DFT results

r2SCAN meta-GGA gives Ba1 Ca1 Mg2 (space group P4/mmm) a color coordinate L* of 80, a CIELAB red-green coordinate a* of -3, a b* coordinate in CIELAB colour space of -3 and a C* of 4.
r2SCAN meta-GGA gives In1 Mg8 Zn2 (space group Immm) a color coordinate L* of 92, a CIELAB red-green coordinate a* of 0.00, a b* coordinate in CIELAB colour space of -1 and a C* of 1.
r2SCAN meta-GGA gives Si4 Ta1 W1 (space group C2/m) a color coordinate L* of 75, a CIELAB red-green coordinate a* of -5, a b* coordinate in CIELAB colour space of 0.00 and a C* of 5.
r2SCAN meta-GGA predicts that Al5 Ni4 Rh1 (space group P4/mmm) has a color coordinate L* of 68, a CIELAB red-green coordinate a* of 5, a b* coordinate in CIELAB colour space of -5 and a C* of 7.
r2SCAN meta-GGA gives Ni4 Sb4 Sr3 (space group I$\bar{4}$3m) a color coordinate L* of 71, a CIELAB red-green coordinate a* of -3, a b* coordinate in CIELAB colour space of 6 and a C* of 7.
r2SCAN meta-GGA gives Ge4 Pt3 Sc1 Sr2 (space group P$\bar{4}$m2) a color coordinate L* of 77, a CIELAB red-green coordinate a* of -2, a b* coordinate in CIELAB colour space of 1 and a C* of 2.
r2SCAN meta-GGA gives Nb6 Sn6 Tb1 (space group P6/mmm) a color coordinate L* of 75, a CIELAB red-green coordinate a* of 2, a b* coordinate in CIELAB colour space of 3 and a C* of 4.
r2SCAN meta-GGA gives Au7 Ca3 Si4 (space group C2/m) a color coordinate L* of 77, a CIELAB red-green coordinate a* of 0.00, a b* coordinate in CIELAB colour space of -2 and a C* of 2.
r2SCAN meta-GGA gives Cu1 In2 Zn1 (space group Amm2) a color coordinate L* of 93, a CIELAB red-green coordinate a* of 0.00, a b* coordinate in CIELAB colour space of 0.00 and a C* of 0.00.
r2SCAN meta-GGA predicts that La2 Ni4 Si3 Zn1 (space group P$\bar{4}$m2) has a color coordinate L* of 76, a CIELAB red-green coordinate a* of 2, a b* coordinate in CIELAB colour space of 7 and a C* of 7.
r2SCAN meta-GGA predicts that Pt1 Ru1 Ti2 (space group P4/mmm) has a color coordinate L* of 75, a CIELAB red-green coordinate a* of 4, a b* coordinate in CIELAB colour space of -1 and a C* of 4.
r2SCAN meta-GGA predicts that Nb1 Rh1 Ta2 (space group P4/mmm) has a color coordinate L* of 83, a CIELAB red-green coordinate a* of 0.00, a b* coordinate in CIELAB colour space of 6 and a C* of 6.
r2SCAN meta-GGA predicts that Ag2Au4Ga (space group C2/m) has a color coordinate L* of 90, a CIELAB red-green coordinate a* of -2, a b* coordinate in CIELAB colour space of 10 and a C* of 10.
r2SCAN meta-GGA gives In3 Sn1 Sr1 (space group Cmcm) a color coordinate L* of 83, a CIELAB red-green coordinate a* of -1, a b* coordinate in CIELAB colour space of -2 and a C* of 2.
r2SCAN meta-GGA gives Ni9 Sc2 Ti1 (space group P4/mmm) a color coordinate L* of 84, a CIELAB red-green coordinate a* of 2, a b* coordinate in CIELAB colour space of 3 and a C* of 3.
r2SCAN meta-GGA predicts that Cu1 Pd1 Sb2 Sr1 (space group P4/nmm) has a color coordinate L* of 60, a CIELAB red-green coordinate a* of 7, a b* coordinate in CIELAB colour space of -13 and a C* of 15.